Lu15InO16Se8 [Cm]
functional: r²SCANh
cell volume V (80 atoms): 1294 Å³

PbCu2SiS4 [#152]
functional: r²SCAN+rVV10
unit-cell volume (Z = 3): 472.3 Å³

CsCN [Pmmn]
functional: GGA-PBEsol
unit-cell volume (Z = 2): 181.5 Å³

WV$_2$ [P$\bar{3}$m1]
functional: r2SCAN meta-GGA
cell volume (Z = 1): 42.45 Å³

Mn [Fm-3m]
functional: GGA-PBEsol
unit-cell volume (4 atoms): 41.40 Å³

Zn$_3$TiSc$_2$ [Cmmm]
functional: r2SCAN meta-GGA
unit cell volume: 209.0 Å³
number of atoms in the cell: 12
volume per atom: 17.42 Å³

CaC$_4$O$_4$ [I4$_1$/amd]
functional: HSE06 hybrid DFT
unit cell volume (36 atoms): 491.1 Å³
volume per atom: 13.64 Å³

Zr3Te2 [I4/mmm]
functional: optB86b-vdW
unit-cell volume: 250.6 Å³
number of atoms in the cell: 10
volume per atom: 25.06 Å³

edgarbaileyite (Hg$_6$Si$_2$O$_7$)
functional: r2SCAN meta-GGA
unit-cell volume (30 atoms): 511.8 Å³

Zn$_2$Mg$_3$Au [Amm2]
functional: r2SCAN meta-GGA
unit-cell volume (12 atoms): 206.5 Å³

In$_4$N$_3$Sb [Pmm2]
functional: GGA-PBEsol
cell volume V (Z = 1): 151.2 Å³

alpha-PbO [P4/nmm]
functional: rev-vdW-DF2
volume of the conventional unit cell: 88.99 Å³
number of atoms in the cell: 4
volume per atom: 22.25 Å³